Cu2GaAlS4 (space group Ama2, no. 40) by DFT-r2SCAN => energy relative to the I-42m order 43.93 meV/atom